When CuO₆Sc₃ (Cmmm, No. 65) is calculated with r²SCAN, the unit-cell volume (20 atoms) is 228.4 Å³.

When BeGeTa (P6₃/mmc, No. 194) is calculated with r²SCAN, the conventional cell volume (Z = 2) is 80.64 Å³.

When KNa2Au3P2 (R-3m) is calculated with PBEsol, the volume of the conventional unit cell (hexagonal axes, Z = 3) is 546.1 Å³.

When Ir₂MnTa (P4/mmm, No. 123) is calculated with r²SCAN, the cell volume is 59.96 Å³, the number of formula units Z is 1 and the volume per atom is 14.99 Å³.

We ran LDA on 1T-tantalum disulfide (P3̄m1, No. 164) and found that its unit cell volume is 53.94 Å³ and its number of atoms in the cell is 3.

When AsSe2 (P21) is calculated with r2SCAN+D3(BJ), the cell volume V is 615.8 Å³ and the number of atoms in the cell is 24.

When wurtzite cadmium sulfide is calculated with PET-MAD-S 1.6+D3(BJ) (machine-learned potential), the conventional cell volume is 99.88 Å³ and the number of atoms in the cell is 4.

When InLi₂Pt (F4̄3m, No. 216) is calculated with WC, the unit cell volume is 250.3 Å³ and the number of atoms in the cell is 16.